Simulation summary

[r²SCAN+rVV10] HfS₃ (space group #11), point defect Ga_Hf, sublattice concentration 1/8: substitution energy = 5.1 eV
[r²SCAN+D3(BJ)] MoTaS₃Te (space group #6), point defect As_S (site 1 of 6), sublattice concentration 1/12: substitution energy = 1.9 eV
[PBEsol] CrMoC₂ (space group #164), point defect Ni_Cr (site 1 of 2), sublattice concentration 1/8: substitution energy = 2.2 eV
[r²SCAN+SOC] Cu2ZnSnSe4 (space group I-42m), Ga substituting for Cu, 1 in 10 (remark: doubtful): substitution energy = 0.5 eV
[optPBE-vdW] orthorhombic Al₆Mn, point defect As_Mn, sublattice concentration 1/4: substitution energy = 2.5 eV
[HSE06] CaWO4 (space group C2/c), Ba substituting for Ca, 1 in 4: substitution energy = 0.5 eV